Computed values

the scandium monosilicide/β-Ga₂O₃ (100) metal-semiconductor junction was studied in r²SCAN with HSE06 band edges (remark: this method failed its lab check), where its E_c − E_F at the interface equals -0.02 eV and its E_F − E_v at the interface equals 4.21 eV.

Within r²SCAN + spin-orbit coupling, V₆Mn₅Ge (Immm) is found to have a magnetocrystalline anisotropy coefficient of 0.044 MJ/m³ and a MAE of 0.0041 meV per magnetic atom.

Cd₂Hg₂ZnTe₅ (I4̄m2) was studied in DFT (PBEsol), where its theoretical HOMO-LUMO gap equals 0.042 eV.

Within r²SCAN+rVV10, IrOF₂ (Pca2₁) is found to have a ⟨q_Bader⟩(Ir) of 1.96 e, a ⟨q_Bader⟩(O) of -0.87 e and a ⟨q_Bader⟩(F) of -0.55 e.

Within DFT (r2SCAN), Na₆Zn₃(AsO₄)₄ (I4̄3d) (element: Na) is found to have a sodium binding energy (weakest-bound atom) of 5.20 eV, a deintercalation potential of the least strongly bound Na atom of 5.20 V, a V(pristine) − V(with one vacancy) for the most weakly bound Na atom of -2.2 Å^3 and a ΔM_tot of the cell on removal of one Na atom of 1 μB.

Within DFT (r2SCAN), BaLaAu (Cmcm) is found to have a heat of formation of -0.50 eV/atom.

Within r²SCAN+U+rVV10 shifted to the HSE06 gap, K₂TlMnCl₈ (P1̄) is found to have a zero-frequency electronic refractive index of 1.82, a high-frequency dielectric constant of 3.33, a refractive index at a wavelength of 589 nm of 1.94, a double refraction at long wavelengths of 0.179, an optical anisotropy Δn (589 nm) of 0.228 and an E_onset (direct absorption, α = 1/μm) of 2.24 eV.

HfTaCN (P3m1) was studied in DFT (r2SCAN), where its density of electronic states g(E) within roughly 0.4 eV on either side of the Fermi level equals 0.182 states/eV per atom.

Sc₄RhPd₂ (Cmmm) was studied in DFT (r2SCAN), where its density of states at the Fermi level equals 0.61 per eV per atom.

Within DFT (r2SCAN), CuFeSe₄ (P2₁/c) is found to have a theoretical E_gap of 0.00 eV.

Bi₃V₁₆O₃₂ (P1) was studied in r²SCAN+U, where its logarithmic volume derivative of the magnetic moment equals 0.16 and its inverse volume compressibility equals 150 GPa.

Ag₇Zn₂Ga₂ (Imm2) was studied in DFT (r2SCAN), where its optical dielectric constant (real part, 633 nm) equals -16 and its imaginary relative permittivity (2nk) at 633 nm equals 12.

V₆Mo₅Sb (Immm) was studied in DFT (r2SCAN), where its electric field gradient V_zz at Sb equals 4.01 ×10²¹ V/m², its electric field gradient asymmetry η at the antimony nucleus equals 0.39, its unsigned quadrupole coupling constant (QCC) of Sb equals 52.7 MHz and its Sb NQR frequency ν_NQR (highest line) equals 15.4 MHz.

Within DFT (r2SCAN), K₆NaCaSc(CN₂)₆ (P2/m) is found to have a net spin moment of 0.00 μB/atom.

Within DFT (r2SCAN), LiMo₂O₅(AsO₄) (Pmmn) is found to have a hull distance of 19 meV/atom, a crystal binding energy relative to isolated atoms of 5.09 eV/atom and a ρ of 3.77 g/cm^3.

Within r²SCAN+rVV10, Y₈C₃S (R3̄m) is found to have an electric field gradient V_zz at C of 0.42 ×10²¹ V/m², an electric field gradient asymmetry η at the carbon nucleus of 0.70, an electric field gradient V_zz at S of 2.03 ×10²¹ V/m², an electric field gradient asymmetry η at the sulfur nucleus of 0.00, an unsigned quadrupole coupling constant (QCC) of S of 3.41 MHz and a S NQR frequency ν_NQR (highest line) of 1.71 MHz.

Sc₃PtN (Pm3̄m) was studied in DFT (r2SCAN), where its absorptive part of the interband relative permittivity at 3 eV equals 12 and its absorptive part of the interband relative permittivity at 5 eV equals 7.3.

Within r²SCAN+rVV10, Sc₄GeBiTe₂ (P2/m) (remark: metallic, and in good metals electrons carry most of the heat) is found to have a bulk-to-shear modulus ratio of 1.61, a longitudinal sound velocity v_L of 4.62 km s⁻¹, a shear sound velocity of 2.69 km s⁻¹, an average sound velocity of 2.99 km s⁻¹, a Debye temperature of 306 K and a glass limit of κ_lat of 0.66 W m-1 K-1.

CsCrUS₄ (P1̄) was studied in r²SCAN+rVV10, where its magnitude of the spin contribution to the chromium magnetic moment in the presence of SOC equals 2.54 μB, its magnitude of the spin contribution to the uranium magnetic moment in the presence of SOC equals 1.87 μB and its net spin moment with SOC equals 4.90 μB per formula unit.

TiP-type HfAs was studied in DFT (r2SCAN), where its volume equals 19.8 Å3/atom.

ScPd2Ge (Cmcm) was studied in DFT (r2SCAN), where its 3d-projected electron count per Sc site in the occupied bands equals 1.7, its occupied Sc 3d band center relative to the Fermi level equals -2.26 eV, its 4d-projected electron count per Pd site in the occupied bands equals 9.3, its occupied Pd 4d band center relative to the Fermi level equals -3.61 eV, its 4s-projected electron count per Ge site in the occupied bands equals 1.4 and its occupied Ge 4s band center relative to the Fermi level equals -9.28 eV.

LaCuMg₂S₄ (Cmcm) was studied in DFT (r2SCAN), where its electric field gradient V_zz at La equals -8.39 ×10²¹ V/m², its electric field gradient asymmetry η at the lanthanum nucleus equals 0.57, its unsigned quadrupole coupling constant (QCC) of La equals 41.8 MHz, its La NQR frequency ν_NQR (highest line) equals 8.65 MHz, its electric field gradient V_zz at Cu equals 1.09 ×10²¹ V/m² and its electric field gradient asymmetry η at the copper nucleus equals 0.63.

VO₂F (Cc) was studied in r²SCAN + spin-orbit coupling, where its hole-band spin splitting equals 0.00 meV and its spin-splitting energy ΔE (CB) equals 22 meV.

The (11-20) surface of AuCuSnBi (P3m1) (4.4 Å film) was studied in DFT (PBEsol), where its E_surf equals 0.63 J/m^2.

NaCl-type YbS was studied in DFT (r2SCAN), where its heat of formation equals -2.46 eV/atom. In the lab, it shows a formation enthalpy of -97.9 kcal/mol (298 K).

Within r²SCAN+rVV10, SrZnO₂(102) surface (Pnma) is found to have an E_surf of 1.35 J/m^2.

Within r²SCAN+U+rVV10, Rb₃CrCl₇ (P4/mbm) is found to have a magnetic polarization J of 0.075 T and a Fermi-level spin polarization of 92 %.

Mg₂Al₃TiS₈ (R3̄m) (at a temperature of 300 K) was studied in DFT (r2SCAN), where its lattice thermal conductivity along the a axis equals 7.5 W m-1 K-1, its b-direction phonon thermal conductivity k_ph equals 7.5 W m-1 K-1 and its lattice thermal conductivity along the c axis equals 7.4 W m-1 K-1.

N-type conduction in InAsS₃ (Cmc2₁) was studied in r²SCAN + spin-orbit coupling (remark: The undoped crystal's own electrons and holes change the coefficient by 10 μV/K or more up to 10¹⁸ per cm³ at 900 K, and the second set's often at heavier doping and lower temperature too. Those values hang on the gap, and on giving electrons and holes the same relaxation time. r2SCAN usually makes a gap too narrow. HSE06 gives these bands a gap of 1.48 eV), where its thermoelectric power (TEP) at 900 K with doping of 1e+18 per cubic centimetre equals -599 μV/K, its thermoelectric power (TEP) at 900 K with doping of 1e+19 per cubic centimetre equals -420 μV/K, its thermoelectric power (TEP) at 900 K with doping of 1e+20 per cubic centimetre equals -233 μV/K and its thermoelectric power (TEP) at 900 K with doping of 1e+21 per cubic centimetre equals -100 μV/K.

La3Cu2In3 (C2/m) was studied in r²SCAN+rVV10, where its shear modulus of elasticity equals 22 GPa and its Young's modulus E equals 58 GPa.

Ta₇Mo (R3̄m) (+3.6% [11̄00] uniaxial strain, lateral dimensions fixed) was studied in DFT (r2SCAN), where its avg. NN distance r_NN equals 2.824 angstrom, its shortest center-to-vertex distance in the Mo coordination polyhedron equals 2.792 angstrom and its longest Mo–neighbour distance in the first coordination sphere equals 2.931 angstrom.

Within r²SCAN+rVV10, Cu₂TiTe₃ (C2/m) is found to have an elongation of the Wulff polyhedron of 1.12, a flatness of the crystal's equilibrium form of 1.87, a largest {hkl} Wulff area fraction of 43 %, a ⟨γ⟩_Wulff of 0.453 J/m^2, a 5 nm particle formation energy of -0.390 eV/atom and a Wadell sphericity of the Wulff polyhedron of 0.83.